| Crystal | Symmetry | Case | experimental value | Functional | Remark | Sommerfeld constant [mJ/(mol K²)] |
|---|---|---|---|---|---|---|
| InAl2GaCo3 | C2/m | - | - | PBEsol+DMFT | - | 22.113 |
| HfPdGe | Cmc21 | - | - | PBEsol+DMFT | - | 2.169 |
| AgCoHf4 | P4/mmm | - | - | PBEsol+DMFT | - | 15.684 |
| RuCo2Ni2 | R-3m | +1.6% biaxial strain in the (0001) plane, other dimensions held | - | PBEsol+DMFT | - | 69.30 |
| NiFeS2 | P-4m2 | - | - | PBEsol+DMFT | - | 28.064 |
| Pd2P | Fm-3m | using the Cu2P cell parameters | - | PBEsol+DMFT | - | 3.849 |
| W3Ta2Ti | Cmm2 | - | - | PBEsol+DMFT | - | 15.978 |
| Sn6AgNi | R-3 | - | - | PBEsol+DMFT | - | 7.960 |
| Al4V2Hf | I4/mmm | - | - | PBEsol+DMFT | - | 8.085 |
| AlTi2N MAX phase | - | under biaxial strain of -1% in the (0001) plane | unstrained AlTi2N (MAX phase, P63/mmc): Sommerfeld coefficient 5.92 mJ/(mol K²) (low-temperature heat capacity) | PBEsol+DMFT | - | 4.944 |
| Mg5FeY3 | P-62m | - | - | PBEsol+DMFT | not the ground state | 103.32 |
| PtMoO4 | P2/c | - | - | PBEsol+DMFT | - | 7.038 |
| NiPtCoSi3 | Pmm2 | - | - | PBEsol+DMFT | - | 8.724 |
| VCo | Pm-3m | - | - | PBEsol+DMFT | - | 29.22 |
| W6MoTa | Cmmm | - | - | PBEsol+DMFT | - | 9.000 |
| CoRu2Ta | P4/mmm | - | - | PBEsol+DMFT | - | 14.172 |
| D019 SnFe3 | - | under biaxial strain of -1.2% in the (0001) plane | - | PBEsol+DMFT | - | 168.12 |
| NiCoZrHf | Amm2 | - | - | PBEsol+DMFT | - | 8.372 |
| Al2Fe9Ge | P-3m1 | - | - | PBEsol+DMFT | - | 321.5 |
| cubic perovskite MoPbO3 | Pm-3m | - | - | PBEsol+DMFT | - | 8.170 |
| Cu2Ni5 | C2/m | - | - | PBEsol+DMFT | - | 92.05 |
| SnRh2Ba | P63/mmc | - | - | PBEsol+DMFT | - | 7.372 |
| Au2PdTa3 | P4/mmm | - | - | PBEsol+DMFT | - | 9.672 |
| NbPd | P4/mmm | (110) surface, 9.8 Å film | - | PBEsol+DMFT | - | 6.270 |